{"formula": "Ti2SnS3Se3", "sg": "P3m1", "case": "keeping the Hf2SnS3Se3 lattice", "xc": "r2SCAN+D3(BJ)", "lowest zone-center optical phonon frequency (negative if imaginary) [1/cm]": 17.55}
{"formula": "BaV4O9", "sg": "P2/c", "case": "(101) slab, half a layer of BaO5 termination above 2 O, from the bulk band edges", "xc": "r2SCAN+U", "E_vac − E_VBM [eV]": 5.6}
{"formula": "SnS on MoSSe", "xc": "HSE06 with r2SCAN's spin-orbit shift", "calculated band gap of MoSSe [eV]": 1.94, "calculated band gap of SnS [eV]": 2.13}
{"formula": "La10In3As3", "sg": "P-62m", "xc": "r2SCAN meta-GGA", "bulk modulus under hydrostatic loading [GPa]": 49.5}
{"formula": "CuSiF6", "sg": "P-1", "xc": "r2SCAN+U", "incompressibility [GPa]": 43}
{"formula": "Zr6O", "sg": "Pnma", "xc": "r2SCAN meta-GGA", "closest Zr–O contact distance [Å]": 2.24}
{"formula": "Y2Sn3Sb", "sg": "I41/amd", "xc": "r2SCAN meta-GGA", "electric field gradient Vzz at Y [×10²¹ V/m²]": -0.50, "asymmetry parameter of the electric field gradient at Y": 1, "electric field gradient Vzz at Sb [×10²¹ V/m²]": -23.4, "asymmetry parameter of the electric field gradient at Sb": 0.00, "size of the Sb NMR quadrupolar coupling CQ [MHz]": 308, "highest Sb NQR frequency [MHz]": 92.3}
{"formula": "Ba3Tm2O5F2", "sg": "I4/mmm", "xc": "r2SCAN meta-GGA", "remark": "4f levels left out", "E_above_hull [meV per atom]": 2, "D_calc [g/cm³]": 6.87}
{"formula": "Ba2Pt6SiP", "sg": "R-3m", "xc": "r2SCAN meta-GGA", "atomic volume [Å3/atom]": 21}
{"formula": "tetragonal YOF", "sg": "P4/nmm", "case": "electrons", "xc": "HSE06 with spin–orbit coupling", "Seebeck coefficient at 600 K and a carrier concentration of 1e+18 cm⁻³ [uV/K]": -568, "Seebeck coefficient at 600 K and a carrier concentration of 1e+19 cm⁻³ [uV/K]": -375, "Seebeck coefficient at 600 K and a carrier concentration of 1e+20 cm⁻³ [uV/K]": -219, "Seebeck coefficient at 600 K and a carrier concentration of 1e+21 cm⁻³ [uV/K]": -144}
{"formula": "RuNi6Zn", "sg": "P4/mmm", "xc": "DFT (PBEsol)", "density of states within about 0.4 eV of the Fermi energy [states/eV per atom]": 1.384}
{"formula": "Lu2Zn17", "sg": "R-3m", "xc": "r2SCAN meta-GGA", "elastic stiffness constant C11 [GPa]": 182, "elastic stiffness constant C12 [GPa]": 60.8, "elastic stiffness constant C13 [GPa]": 51.6, "elastic stiffness constant C33 [GPa]": 190, "elastic stiffness constant C44 [GPa]": 59.3, "elastic stiffness constant C14 [GPa]": -3.0}